Calculated properties

Formula & Space group & Functional & Frequency ω of the strongest infrared-active mode [cm-1] & Intensity of the strongest IR band [km/mol] & ΣI_IR [km/mol] & Highest longitudinal-optic (LO) polar mode frequency [cm-1] \\
\hline
TlFeS$_{2}$ & C2/m, monoclinic & r2SCAN and HSE06 & 309 & 321 & 814 & 397 \\
CuAl$_{2}$O$_{4}$ & I4$_{1}$/amd, tetragonal & r2SCAN and HSE06 & 472 & 2335 & 6526 & 859 \\
Ba$_{3}$MgSi$_{2}$O$_{8}$ & P-3, trigonal & r2SCAN & 862 & 1759 & 9145 & 1044 \\
cubic perovskite SrMnO$_{3}$ & - & r2SCAN+U and HSE06 & 191 & 6784 & 12494 & 795 \\
MgSnAsP & Cc & r2SCAN+rVV10 and r2SCAN & 324 & 304 & 1314 & 375 \\
Sr$_{4}$PtZr$_{3}$O$_{12}$ & P-1, triclinic & r2SCAN & 543 & 3412 & 24295 & 729 \\
InWO$_{4}$ & Cmmm, orthorhombic & r2SCAN+U and HSE06 & 334 & 2207 & 7051 & 843 \\
Th2S3-type Ti$_{2}$O$_{3}$ & - & r2SCAN+U and HSE06 & 428 & 1589 & 5074 & 694 \\
LaFeTeO$_{6}$ & P-31c, trigonal & r2SCAN+U and HSE06 & 472 & 1657 & 7430 & 723 \\
NaH2PO4·2H2O & P212121 & r2SCAN & 2643 & 3513 & 15635 & 3721 \\
Au$_{2}$SnF$_{8}$ & P-1, triclinic & r2SCAN+rVV10 and r2SCAN & 477 & 1108 & 2958 & 675 \\
alpha-SrSiO3 & C2/c & r2SCAN & 1048 & 773 & 2973 & 1147 \\
Sr2GaSbO6 & I4/m & r2SCAN & 656 & 1779 & 7584 & 754 \\
K3B6O10Br & R3m & r2SCAN & 1324 & 4290 & 15982 & 1436 \\
SnGeS2 & Pmc21 & r2SCAN+rVV10 and r2SCAN & 187 & 916 & 2608 & 323 \\
Al$_{2}$GeS & I-42d, tetragonal & r2SCAN & 340 & 646 & 1913 & 428 \\
W$_{2}$MoSe$_{2}$S$_{4}$ & P-6m2, hexagonal & r2SCAN+rVV10 and r2SCAN & 294 & 97.7 & 116 & 433 \\
SnW$_{2}$O$_{8}$ & P2/c, monoclinic & r2SCAN & 770 & 1511 & 10735 & 977 \\
Sr2ZnTeO6 & C2/m & r2SCAN & 642 & 842 & 6492 & 738 \\
BaCu$_{2}$Se$_{2}$ & Pnma, orthorhombic & r2SCAN & 151 & 168 & 708 & 193 \\
LiNbO3-type NiTiO$_{3}$ & - & r2SCAN+U and HSE06 & 571 & 1158 & 6407 & 802 \\
Pb2ZrTiO6 & R3m & r2SCAN & 211 & 4700 & 16354 & 802 \\